Formula	Symmetry	System	Theory	Result
Cu3Cr4Te8	Imm2	-	DFT-r2SCAN	saturation magnetisation μ_0M_s 0.36 T; electron spin polarisation at εF 37 %
GaPd2Y2	P4/mbm	point defect Pd_Ga[0], vs. pure elements, 30 atoms/cell	r²SCAN+D3(BJ)-ATM	formation enthalpy -0.03 eV